First-principles data

tetragonal PbS2 (I4/mcm, #140), holes; HSE06 + spin-orbit coupling; highest power factor over relaxation time (with a coefficient of at least 100 microvolt per K, 600 K) 4.6 ×10¹⁰ W/(m K² s)
tetragonal Mg2CrF6 (P42/mnm, #136); r2SCAN+U; mean spins with what they induce (Cr) 4 μB
tetragonal CsKLi2Te2 (P4mm, #99); r2SCAN+rVV10; mean electron effective mass 0.30 electron masses
tetragonal Sr5In4Ga (P4/mmm, #123); r²SCAN; reflectance (450 nm) 62 %; reflectance (550 nm) 51 %; reflectance (633 nm) 67 %; reflectance (650 nm) 68 %
tetragonal PtS (P42/m, #84), H interstitial defect; a hydrogen-like model (on r2SCAN's band mass) (remark: a hydrogen-like estimate); defect's donor level, below the conduction-band bottom 0.04 eV; defect's deepest level, from the nearer band edge 0.04 eV
La2Cu2Au3 (C2/m), at 3 GPa; r²SCAN; lattice constant a 10.07 Å; lattice constant b 4.147 Å; lattice constant c 7.267 Å; density 11.66 g/cm³; mean distance to the nearest neighbour 2.768 Å; shortest distance from Cu to its first shell of neighbours 2.698 Å
orthorhombic BaPt2Ga (Pmmn, #59); r²SCAN; electrons per atom (filled shells, Ba 5p) 6.0; band centre from the Fermi level (filled shells, Ba 5p) -13.59 eV; electrons per atom (filled shells, Pt 5d) 9.2; band centre from the Fermi level (filled shells, Pt 5d) -3.07 eV; electrons per atom (filled shells, Ga 4s) 1.3; band centre from the Fermi level (filled shells, Ga 4s) -6.96 eV
monoclinic W2Si2SeS7 (Pc, #7); HSE06+D3; formation energy -0.75 eV per atom